compound  space group  case  experimental value  method  remark  result
InAuTe2  Pccm  -  -  r2SCAN+rVV10  -  calculated band gap 0.62 eV
CdTe  R-3m  -  CdTe (zincblende, F-43m): bulk modulus 42.5 GPa (ultrasonic)  rev-vdW-DF2  -  bulk modulus 22 GPa
FrInO2  I-42d  -  -  DFT-PBEsol  -  formation energy -1.46 eV/atom
Cs3KRb2Au3Cl3  Cm  -  -  DFT-r2SCAN  -  formation energy -1.25 eV/atom
MgZn2Cl6  C2/m  -0.75% biaxial strain in the (001) plane  -  r2SCAN+rVV10  -  energy relative to the unstrained cell 0.487 meV/atom; mean in-plane stress, positive in tension -0.460 GPa
Ir4CrV3  Cmmm  -  -  DFT-r2SCAN  -  density 14.77 g/cm³; energy above competing phases 24 meV/atom; cohesive energy 6.24 eV/atom; states at Fermi level 0.71 per eV per atom
ordered Hf0.5Zr0.5O2  P2/c  -  -  DFT-r2SCAN  -  lattice constant a 5.653 Å; lattice constant b 5.654 Å; lattice constant c 5.999 Å; density 6.550 g/cm³; mean distance to the nearest neighbour 2.055 Å; β of the conventional cell 118.1 °
Ac2NiCoO6  R-3  -  -  r2SCAN+U  -  quadrupole coupling size (O) 6.86 MHz; highest NQR line (O) 2.05 MHz
ZrO2  P42/nmc  on the r2SCAN structure  ZrO2 (baddeleyite, P21/c): size of the birefringence 0.07 (single crystal, at 589 nm); ZrO2 (tetragonal, P42/nmc): refractive index 2.05 (film, visible region, approximate)  r2SCAN with independent particles and G0W0's gap, at long wavelengths  -  refractive index 2.13; birefringence 0.0985
Ni4H3 (0 1 0) surface  Cmmm  -  -  DFT-r2SCAN  -  surface energy 1.67 J/m2
TiSrCsI6  P1  -  -  r2SCAN+U+rVV10 shifted to the HSE06 gap  -  calculated onset above band gap 0.19 eV; onset of direct absorption at 10 per μm 3.09 eV; direct absorption at 589 nm 0.00 per μm; efficiency of an ideal solar cell 0.5 μm thick by direct absorption 11.2 %
DyPm2Cs3Se6  C2/m  -  -  r2SCAN+rVV10  -  mean electron effective mass 0.48 m_e
Ba2CaPd9  R-3m  -  -  DFT-r2SCAN  -  shear modulus 31.2 GPa; Young's modulus 84.6 GPa; Poisson ratio 0.36; density 8.92 g/cm³; hydrostatic bulk modulus 97.7 GPa; universal anisotropy index 0.23
WO9S2  P21/c  -  -  r2SCAN+rVV10  -  gap slope with pressure 25.0 meV/GPa; calculated gap slope with log volume -0.42 eV; calculated least direct gap slope with log volume -0.40 eV; hydrostatic bulk modulus 17.0 GPa
Pd8SiSb2  C2/m  -  -  DFT-r2SCAN  -  colour CIELAB (L*) 78; colour CIELAB (a*) 2; colour CIELAB (b*) 5; colour CIELAB (C*) 5
La6Cu5Al  Cmmm  -  -  DFT-r2SCAN  -  colour CIELAB (L*) 79; colour CIELAB (a*) -1; colour CIELAB (b*) 1; colour CIELAB (C*) 2
Fe4Al3  -  (001) film, about 10 Å thick ({100} on the underlying cubic axes), with In for the outermost Al  -  DFT (LDA)  -  net magnetic moment 1.11 μB/atom
InSr2Ge  P21/m  -  -  DFT-r2SCAN  -  shear modulus 25.3 GPa; Young's modulus 61.3 GPa; Poisson ratio 0.21; density 4.62 g/cm³; hydrostatic bulk modulus 35.4 GPa; universal anisotropy index 0.23
IrNiFeMo  I-4m2  -  -  r2SCAN with spin–orbit coupling  -  orbital moments (spins along a, Ir) 0.015 μB
monoclinic AlGaO3  C2/m  -  -  r2SCAN with HSE06 band edges  only lower bounds  p type limit above valence band 0.62 eV; n type limit below conduction band 0.25 eV
Zr2SnSe3S3  P1  -  -  HISS  -  calculated band gap 1.06 eV
PtIrSc2  P4/mmm  -  -  DFT-r2SCAN  metallic, and in good metals electrons carry most of the heat  bulk over shear modulus 3.77; longitudinal sound speed 4.40 km/s; transverse sound speed 1.95 km/s; mean sound speed 2.20 km/s; Debye temperature 254 K; minimum lattice thermal conductivity 0.69 W/(m K)
LaNi2SnGe  P4/nmm  -  -  DFT-r2SCAN  -  mean Bader charge (La) 1.54 e; mean Bader charge (Ni) -0.49 e; mean Bader charge (Sn) -0.07 e; mean Bader charge (Ge) -0.49 e
K4(H2P2O7)2·H2O  C2/c  H self-interstitial (H_i)  -  r2SCAN with HSE06 band edges  -  transition level above valence band (+1/-1) 4.15 eV; transition level below conduction band (+1/-1) 2.97 eV